DFT results

SCAN predicts that HfZrIr4Ga2 (Cmmm, no. 65) (remark: doubtful: it includes the strain energy of another functional's geometry) has an energy of mixing from HfIr2Ga and ZrIr2Ga in the I4/mmm structure of 0.614 meV/atom.